r²SCAN+rVV10 run on Ba2Cu2UTe5 (C2/m) finished: me* = 2.70 m₀
r²SCAN+rVV10 run on CsRb2Cd2Cl7 (I4/mmm) finished: me* = 0.48 m₀
r²SCAN+rVV10 run on protactinium(IV) bromide (I4_1/amd) finished: me* = 14.00 m₀
BLYP+D4 run on Be2Cd2STe3 (Pmm2) finished: me* = 0.16 m₀
r2SCAN run on LaRhS3 (Pnma) finished: me* = 0.82 m₀
mBEEF run on CuCNS (P6_3mc), -3% uniaxial strain parallel to [11-20] (remark: doubtful) finished: me* = 0.87 m₀
r²SCAN+rVV10 run on Cs2SnGeBr6 (Fm-3m) finished: me* = 0.24 m₀
r2SCAN run on CsPaN2 (R-3m) finished: me* = 0.60 m₀
PBEsol run on K2Au2ZrTe4 (C2) (remark: doubtful: the gap is so narrow that the bands may be inverted) finished: me* = 4.12 m₀
r2SCAN run on Ba2InO3F (P4/nmm) finished: me* = 0.39 m₀
r²SCAN+rVV10 run on RbMgScCl6 (P-31c) finished: me* = 46.00 m₀
r2SCAN run on BiSiF7 (P21) finished: me* = 1.30 m₀
r²SCAN+rVV10 run on C8H24AsGaSi2 (P-1) finished: me* = 0.53 m₀
r²SCAN+rVV10 run on K2SCl6 (Fm-3m) finished: me* = 0.49 m₀
LDA run on TiSiN2O (Cc) (remark: doubtful) finished: me* = 3.38 m₀
r2SCAN run on Ca3Y2NpN6 (C2/m) finished: me* = 6.50 m₀